Simulation summary

When Mg<sub>5</sub>Au<sub>3</sub> (Cmmm, orthorhombic) is calculated with HISS, the volume of the unit cell (Z = 2) is 296.0 Å³ and the volume per atom is 18.50 Å³.